Calculations on Zr2NbIn in P4/mmm with DFT-r2SCAN yield an energy above hull (E<sub>hull</sub>) of 70 meV per atom, an E<sub>coh</sub> of 5.24 eV atom⁻¹, a density of states at the Fermi level of 0.75 per eV per atom, a Sommerfeld parameter γ from the bare DOS at E<sub>F</sub> of 7.12 mJ/(mol K²) and a theoretical density of 7.68 g cm⁻³. With DFT-r2SCAN, we obtain for PtAuAl<sub>4</sub> in P4/mmm an energy above hull (E<sub>hull</sub>) of 0.0 meV per atom, an E<sub>coh</sub> of 4.65 eV atom⁻¹, a density of states at the Fermi level of 0.34 per eV per atom, a Sommerfeld parameter γ from the bare DOS at E<sub>F</sub> of 4.80 mJ/(mol K²), a theoretical density of 7.84 g cm⁻³ and a formation energy E<sub>f</sub> calculated with spin–orbit coupling (SOC) of -0.759 eV atom⁻¹.